DFT results

compound  space group  case  functional  remark  result  measured
ZnAg<sub>2</sub>SnTe<sub>4</sub>  I-42m, No. 121  -  DFT-PBEsol  -  lowest q = 0 optical phonon frequency ν<sub>opt</sub> (minus sign if imaginary) 33.61 cm^-1  -
Pd<sub>2</sub>AgZn  P4/mmm, No. 123  -  DFT-r2SCAN  -  lowest q = 0 optical phonon frequency ν<sub>opt</sub> (minus sign if imaginary) 108.3 cm^-1  -
IF<sub>3</sub>  Pnma, No. 62  -  r²SCAN+rVV10  -  mass density 4.43 g/cm^3; decomposition energy (negative if stable) 131 meV atom⁻¹; cohesive energy 2.45 eV per atom  -
Ba<sub>6</sub>Pd<sub>2</sub>Ag  P-31m, No. 162  -  DFT-r2SCAN  -  ρλ product along the least favorable axis 48.5 ×10⁻¹⁶ Ω m²  -
NiO  Fm-3m  spins ferromagnetic  DFT-r2SCAN  doubtful: it includes the strain energy of another functional's geometry  ΔE<sub>f</sub> -1.10 eV per atom  NiO (Fm-3m): formation enthalpy -239.7 kJ/mol (298.15 K)
ZnAlSn  P4/nmm  -  DFT-r2SCAN  -  calculated bandgap 0.00 eV  -
V2MoO8  P-1  no spin  r²SCAN+rVV10  -  bulk modulus B 41 GPa  -
TiAlN<sub>2</sub>  I-42d, No. 122  neutral Ti-on-Al antisite (Ti<sub>Al</sub>), simulation box of 32 atoms  DFT (LDA)  -  D(E) averaged from about 0.4 eV below to about 0.4 eV above E<sub>F</sub> 0.465 states/eV per atom  -
NaBi2FeO6  P21  -  r²SCAN+U  -  net magnetization 0.00 Bohr magnetons per atom  -
LaZnGeO  P4/nmm  -  DFT-r2SCAN  -  absolute value of the nuclear quadrupole coupling constant of germanium 3.57 MHz; frequency of the uppermost Ge NQR line 0.595 MHz; V<sub>zz</sub> at the O nucleus 0.73 ×10²¹ V/m²; EFG asymmetry parameter η at the O site 0.00; absolute value of the nuclear quadrupole coupling constant of oxygen 0.451 MHz; frequency of the uppermost O NQR line 0.135 MHz  -
K2Li2TiSe4  I-42m  -  r²SCAN+rVV10  -  energy above the convex hull 70 meV atom⁻¹; cohesive energy 3.70 eV per atom; mass density 2.62 g/cm^3  -
MgSb<sub>2</sub>O<sub>2</sub>(PO<sub>4</sub>)<sub>2</sub>  P1, No. 1  -  DFT-r2SCAN  -  elastic constant C<sub>45</sub> 1.3 GPa; elastic constant C<sub>46</sub> 9.2 GPa; elastic constant C<sub>56</sub> 12.5 GPa  -
Ti<sub>2</sub>VPtC  P4/mmm, No. 123  -  DFT-r2SCAN  metallic, and in good metals electrons carry most of the heat  bulk/shear modulus ratio 1.87; speed of sound (longitudinal) 6.34 km s⁻¹; transverse speed of sound 3.55 km s⁻¹; Debye sound velocity v<sub>D</sub> 3.95 km s⁻¹; θ<sub>Debye</sub> 492 K; theoretical minimum κ<sub>L</sub> 1.3 W/(m·K)  -
NaTlBe<sub>2</sub>F<sub>6</sub>  C2/c, No. 15  -  DFT-HSE06  -  calculated bandgap 6.54 eV  -
Li2CdMoF8  C2/m  -  r²SCAN+U  -  calculated min. direct gap 2.06 eV  -
Gd<sub>3</sub>CuO<sub>6</sub>  P-1, No. 2  -  DFT-r2SCAN  -  average volume per atom 13.4 Å³/atom  -